Computed values

crystal; space group; case; theory; remark; result
Zr3GeO8 (001) (I-42m) with a BaS (100) (Fm-3m) overlayer; -; -; r2SCAN+rVV10; -; "work of separation 0.54 J/m^2; shortest interatomic distance across the interface 2.68 Å; interfacial dipole -1.28 eV"
SbFeO3; Pm; -; r²SCAN; not the ground state; wavenumber of the lowest-lying optical phonon at the Brillouin zone centre (negative if imaginary) -123.0 cm^-1
monoclinic magnesium iron oxide (Mg2Fe3O8); C2/m; -; r2SCAN+U; -; "resistivity × MFP, worst axis 325 ×10⁻¹⁶ Ω m²; spin polarization P of the electric current 100 %"
monoclinic silver iron fluoride (Ag3FeF7); Cm; -; r2SCAN+U; -; "4d orbital population per Ag atom (occupied states) 9.7; band center ε_4d − E_VBM of occupied Ag states -1.51 eV; 3d orbital population per Fe atom (occupied states) 5.5; band center ε_3d − E_VBM of occupied Fe states -6.53 eV; 2p orbital population per F atom (occupied states) 5.7; band center ε_2p − E_VBM of occupied F states -3.90 eV"
XeF2 (101) (I4/mmm) with a ZrNi3 (10-10) (P63/mmc) overlayer; -; -; r2SCAN+rVV10; this method failed a lab check: work of separation; work of separation 3.68 J/m^2
trigonal titanium tin oxide (Ti2SnO6); P-31m; vacant Ti site; r2SCAN with HSE06 band edges; further charges may be stable; "no-phonon line energy for hole trapping by the defect in charge state -3 1.83 eV; classical hole capture barrier from the configuration coordinate diagram (initial charge -3) 0.04 eV"
hexagonal Hf3Mn3Ge2Si; P-62m; -; r²SCAN; -; "electric field gradient Vzz at Si -1.09 ×10²¹ V/m²; electric field gradient asymmetry η at the silicon nucleus 0.00"
monoclinic intermetallic PdPtBi4; P21/c; -; r2SCAN+rVV10; -; "interband part of Im ε(ω) at a photon energy of 3 eV 13; interband part of Im ε(ω) at a photon energy of 5 eV 5.7"
TiRhCuGa; F-43m; on the lattice of TiRhCuSn; MACE-MPA-0 (machine-learned potential); without LO-TO splitting; ω_max(Γ) 152 cm^-1
SrZnUO5; C2/c; -; r²SCAN; -; "2p orbital population per O atom (occupied states) 4.8; band center ε_2p − E_VBM of occupied O states -2.27 eV"
rhombohedral Hf3NbC2N2; R-3m; -; r²SCAN; metallic, and in good metals electrons carry most of the heat; "κel at 300 K from the Wiedemann–Franz relation 32 W m⁻¹ K⁻¹; B/G ratio 1.43; longitudinal sound velocity 6.62 km s⁻¹; S-wave velocity VS 3.98 km s⁻¹; average speed of sound 4.40 km s⁻¹; Debye temperature (ΘD) 577 K; minimum lattice contribution to the thermal conductivity 1.6 W m⁻¹ K⁻¹"
β-TiCu3; -; temperature: 300 K; r²SCAN; "metallic, and in good metals electrons carry most of the heat; the lattice part leaves out scattering by electrons, so may be too high"; "κel at 300 K from the Wiedemann–Franz relation 26 W m⁻¹ K⁻¹; phononic part of the thermal conductivity for heat flow along the crystallographic a axis 6.6 W m⁻¹ K⁻¹; lattice thermal conductivity along the b axis 5.6 W m⁻¹ K⁻¹; c-axis lattice thermal conductivity 6.1 W m⁻¹ K⁻¹"
Bi3Te2S; P-3m1; electrons; r2SCAN + spin-orbit coupling; The undoped crystal's own electrons and holes change the coefficient by 10 μV/K or more up to 10²⁰ per cm³ at 300 K, up to 10²⁰ at 600 K and up to 10²¹ at 900 K, and the second set's often at heavier doping and lower temperature too. Those values, of which some even have their sign reversed, hang on the gap, and on giving electrons and holes the same relaxation time. r2SCAN usually makes a gap too narrow. HSE06 gives these bands a gap of 0.04 eV; "S at carrier concentration 1e+18 cm⁻³ and T = 600 K 25 μV K⁻¹; S at carrier concentration 1e+20 cm⁻³ and T = 600 K -45 μV K⁻¹; S at carrier concentration 1e+21 cm⁻³ and T = 600 K -56 μV K⁻¹"
ZrTiSi4; C2/m; -; r²SCAN; -; "lattice constant a 9.398 Å; lattice constant b 3.073 Å; lattice parameter c 6.789 Å; density 4.562 g cm⁻³; mean nearest-neighbour distance 2.627 Å; conventional-cell β 111.0 degrees"
Pnma SrRuO3(010) on Amm2 BaTiO3(100); -; -; r2SCAN+rVV10; this method failed a lab check: work of separation; work of separation 2.91 J/m^2
monoclinic lithium rhodium protactinium sulfide (Li3Rh2PaS6); C2/m; -; HSE06; -; computed Eg (one spin channel) 2.49 eV